Simulation summary

SnPd₅Si (space group P4/mmm) / r2SCAN+rVV10 / electronic density of states near the Fermi level (within about 0.4 eV) 0.193 states/eV per atom
Ba3Ag8Ga3 (space group P-1) / r2SCAN meta-GGA / electronic density of states near the Fermi level (within about 0.4 eV) 0.475 states/eV per atom
Al₇Ag₂Y₃ (space group C2/m), Ni replacing Al (6-fold site), 1 in 21 / GAM / electronic density of states near the Fermi level (within about 0.4 eV) 0.446 states/eV per atom
CuAg₅ (space group P3̄m1) / HSE06 hybrid DFT / electronic density of states near the Fermi level (within about 0.4 eV) 0.215 states/eV per atom
Ni₂Co₂Cr (space group C2/m) / rVV10 (remark: doubtful) / electronic density of states near the Fermi level (within about 0.4 eV) 1.382 states/eV per atom / spin polarization near EF -34.17 % / largest single-site spin moment (m_max) 1.338 μ_B
Nb3WMo4 (space group P4/mmm) / HSE06 hybrid DFT / electronic density of states near the Fermi level (within about 0.4 eV) 0.476 states/eV per atom
W₄TaGe₂Si₈ (space group I4/mmm), Ga replacing Ge, 25% Ga / r2SCAN+rVV10+SOC / electronic density of states near the Fermi level (within about 0.4 eV) 0.178 states/eV per atom
NbTa₄Hf₃C₈ (space group P2/m), Sc replacing Ta (site 1 of 3), 1 in 8 / r2SCAN+SOC / electronic density of states near the Fermi level (within about 0.4 eV) 0.241 states/eV per atom